At the PBE+D3 level, AsSeI (space group P21/c) shows a unit-cell volume (Z = 4) of 337.6 Å³ and a volume per atom of 28.13 Å³.
At the HSE06 level, anhydrous zinc sulfate (space group Cmcm, No. 63) shows a unit-cell volume (Z = 4) of 272.9 Å³.
According to r2SCAN, Mn2GaC MAX phase has a unit-cell volume of 90.48 Å³, a number of formula units Z of 2 and a volume per atom of 11.31 Å³.
According to SevenNet-l3i5 (machine-learned potential), magnesium tellurite molybdate (space group P312, No. 149) has a unit-cell volume (9 atoms) of 108.5 Å³.
At the PBEsol level, WCrP2 (space group P63/mmc, No. 194) shows a unit-cell volume (8 atoms) of 105.2 Å³ and a volume per atom of 13.15 Å³.
At the r2SCAN level, Ti2PtSi2 (space group C2/m, No. 12) shows a unit-cell volume (10 atoms) of 149.4 Å³ and a volume per atom of 14.94 Å³.
According to SevenNet-0+D3(BJ) (machine-learned potential), Lu2Ti2O7 (space group C2/m) has a unit-cell volume (22 atoms) of 310.2 Å³.
According to PBEsol, MoWPt4 (space group C2/m) has a unit-cell volume of 179.0 Å³ and a number of atoms in the cell of 12.
According to r2SCAN, NaNbS2 (space group P-6m2) has a unit-cell volume (4 atoms) of 71.62 Å³.
According to PBE+U, TlMn3F7 (space group Imma, No. 74) has a unit-cell volume (Z = 4) of 668.4 Å³.
At the BEEF-vdW level, GaInAsSb (space group P3m1, No. 156) shows a unit-cell volume (12 atoms) of 366.3 Å³.
At the r2SCAN level, Pt3RhO5 (space group P42/mmc, No. 131) shows a unit-cell volume (18 atoms) of 209.0 Å³.